{"formula": "Y6SeO12", "sg": "R-3", "case": "interstitial H atom (H(i)), host decomposition products as atomic reservoirs", "xc": "r2SCAN with HSE06 band edges", "defect formation energy at the valence band maximum (q = +1) [eV]": -0.93, "defect formation energy at the valence band maximum (q = 0) [eV]": 1.96, "defect formation energy at the valence band maximum (q = -1) [eV]": 4.04}
{"formula": "Cd4Te3Se", "sg": "Pmm2", "case": "Cd vacancy, site 1a at 0 0 0, in the growth that favours it most", "xc": "r2SCAN+rVV10 with HSE06 band edges", "remark": "further charges may be stable", "defect formation energy at the valence band maximum (q = +3) [eV]": 1.71, "defect formation energy at the valence band maximum (q = +2) [eV]": 1.49, "defect formation energy at the valence band maximum (q = 0) [eV]": 1.73, "defect formation energy at the valence band maximum (q = -1) [eV]": 2.06, "defect formation energy at the valence band maximum (q = -2) [eV]": 2.71}
{"formula": "BiSbTe3", "sg": "P2/m", "case": "interstitial H atom (H(i)), optimal growth conditions for forming the defect", "xc": "r2SCAN+rVV10 with HSE06 band edges", "defect formation energy at the valence band maximum (q = +1) [eV]": 1.27, "defect formation energy at the valence band maximum (q = -1) [eV]": 2.27}
{"formula": "InRb6P3S14", "sg": "C2/c", "case": "As on the S site (AsS), at (0.13, 0.39, 0.24), Wyckoff 8f, defect E_form minimized over allowed chemical potentials", "xc": "r2SCAN+rVV10 with HSE06 band edges", "defect formation energy at the valence band maximum (q = +1) [eV]": 0.18, "defect formation energy at the valence band maximum (q = 0) [eV]": 0.85, "defect formation energy at the valence band maximum (q = -1) [eV]": 2.65}
{"formula": "C15H12Br2N2O3", "sg": "Cc", "case": "S on the O site (SO), 4a site (0.46, 0.21, 0.63), in equilibrium with the host's decomposition products", "xc": "r2SCAN+rVV10 with HSE06 band edges", "defect formation energy at the valence band maximum (q = 0) [eV]": 0.10}
{"formula": "TaRhSr4O8", "sg": "Cmmm", "case": "Li on the Sr site (LiSr), Wyckoff 4j, (x, y, z) = (0, 0.15, 0.5), defect E_f minimized over growth conditions", "xc": "r2SCAN with HSE06 band edges", "remark": "further charges may be stable", "defect formation energy at the valence band maximum (q = 0) [eV]": 1.33, "defect formation energy at the valence band maximum (q = -1) [eV]": 2.02}
{"formula": "copper thiocyanate (CuSCN)", "sg": "P63mc", "case": "Cu self-interstitial (Cu(i)), host decomposition products as atomic reservoirs", "xc": "r2SCAN with HSE06 band edges", "defect formation energy at the valence band maximum (q = +1) [eV]": 0.99, "defect formation energy at the valence band maximum (q = -1) [eV]": 3.49, "defect formation energy at the valence band maximum (q = -2) [eV]": 5.22, "defect formation energy at the valence band maximum (q = -3) [eV]": 8.23}
{"formula": "GeTe2O6", "sg": "P21/c", "case": "F on the O site (FO), crystallographic site 4e at (0.27, 0.71, 0.59), synthesis conditions most favoring the defect", "xc": "r2SCAN with HSE06 band edges", "defect formation energy at the valence band maximum (q = +1) [eV]": -1.98, "defect formation energy at the valence band maximum (q = 0) [eV]": 1.21, "defect formation energy at the valence band maximum (q = -1) [eV]": 5.29}